| formula | symmetry | case | method | remark | result |
|---|---|---|---|---|---|
| diamond cubic Si | Fd-3m | Sn on Si's site next to interstitial Cl | HSE06 hybrid DFT | Sn_Si–Cl_i(+1) is lower with its parts further apart | net magnetic moment of the defect with charge +1 0 μ_B |
| HfZrO4 | Pc | Sr on Hf's site, an ordered alloy | HSE06 hybrid DFT | - | net magnetic moment of the defect with charge 0 0 μ_B; net magnetic moment of the defect with charge -2 0 μ_B |